{"compound": "Ru₂CaO₆", "space_group": "P3̄1m", "method": "r2SCAN meta-GGA", "remark": "without LO-TO splitting", "ω_max(Γ) [cm-1]": 651}
{"compound": "C₆H₁₆O₁₄", "space_group": "P1̄", "system": "-1.5% biaxial strain in the (001) plane", "method": "HISS", "electron band mass [m₀]": 0.68}
{"compound": "Ga₂Ta₃C", "space_group": "P4₁32", "method": "r2SCAN meta-GGA", "remark": "metallic, and in good metals electrons carry most of the heat", "bulk-to-shear modulus ratio": 1.85, "P-wave velocity VP [km/s]": 5.34, "speed of sound (transverse waves) [km/s]": 2.99, "vm [km/s]": 3.33, "θ_Debye [K]": 407, "amorphous limit of the lattice thermal conductivity [W/mK]": 1.1}
{"compound": "IrRhBa₂", "space_group": "R3m", "method": "r²SCAN+rVV10", "Ba 5d partial density of states at the Fermi level per eV per Ba atom": 0.37, "Rh 4d partial density of states at the Fermi level per eV per Rh atom": 0.99, "Ir 5d partial density of states at the Fermi level per eV per Ir atom": 1.05}
{"compound": "GeV₂S₄", "space_group": "C2/m", "method": "r2SCAN meta-GGA", "single-crystal elastic constant C44 [GPa]": 50.5, "single-crystal elastic constant C55 [GPa]": 43.0, "single-crystal elastic constant C66 [GPa]": 41.3, "single-crystal elastic constant C15 [GPa]": -1.6, "single-crystal elastic constant C25 [GPa]": 4.9, "single-crystal elastic constant C35 [GPa]": 2.4}
{"compound": "V₂CaO₄", "space_group": "P1", "method": "r²SCAN+U shifted to the HSE06 gap", "long-wavelength refractive index": 2.06, "electronic dielectric constant": 4.24, "n at 589 nm": 2.15, "zero-frequency electronic birefringence Δn(0)": 0.051, "Δn at 589 nm": 0.082, "photon energy at which the direct absorption coefficient reaches 1 μm⁻¹ [eV]": 2.60}
{"compound": "In₃LaY₄O₁₂", "space_group": "P1̄", "method": "MACE-MPA-0 (machine-learned potential)", "bulk elastic modulus [GPa]": 132}
{"compound": "CaSiN₂", "space_group": "Pna2₁", "system": "phosphorus substituting for nitrogen (P_N) (site 1 of 2), 1 in 16", "measured": "undoped CaSiN2 (orthorhombic, Pbca): optical gap 4.16 eV (powder, diffuse reflection spectrum)", "method": "HSE06 hybrid DFT", "theoretical maximum gap around the Fermi energy [eV]": 4.536, "theoretical highest occupied to lowest unoccupied eigenvalue gap [eV]": 4.536}
{"compound": "Al₂Cu₂TeSe₃", "space_group": "C2", "system": "nitrogen substituting for tellurium (N_Te), in the growth that favours it most", "method": "r²SCAN with HSE06 band edges", "formation energy ΔEf with the Fermi level at the center of the bandgap [eV]": 2.12}
{"compound": "Ni₄YSi", "space_group": "Cmmm", "method": "r2SCAN meta-GGA", "unscreened plasma energy ħω_pl [eV]": 4.4, "rms Fermi velocity [×10⁶ m/s]": 0.42, "Fermi-level density of states g(EF) summed over spin [per eV per atom]": 0.58, "electron–phonon coupling constant λ": 0.27, "transport EPC parameter": 0.27, "median phonon energy weighted by α_tr²F(ω)/ω [meV]": 20}
{"compound": "KBiGeS4", "space_group": "P21/c", "method": "r²SCAN+rVV10", "conduction-band effective mass at 8° from the a axis [m₀]": 0.39, "me*[010] [m₀]": 0.51, "effective mass of electrons at an angle of 8° to the normal of the ab plane [m₀]": 4.6}
{"compound": "Cs₅P₂Br₂", "space_group": "Cmce", "method": "r²SCAN+rVV10", "mean Bader effective charge QB of Cs [e]": 0.75, "mean Bader effective charge QB of P [e]": -1.04, "mean Bader effective charge QB of Br [e]": -0.83}